Simulation summary

Formula & Symmetry & Theory & Bulk modulus [GPa] \\
\hline
Na2Pt(OH)6 & P-3, no. 147 & r²SCAN+rVV10 & 39 \\